Sr4InO5 (space group I4) was studied in r2SCAN+rVV10, where its net moment m per formula unit equals 0.00 Bohr magnetons. Within DFT-r2SCAN, tetragonal Hf2Zr2O (space group P4/mmm) is found to have a net moment m per formula unit of 0.00 Bohr magnetons.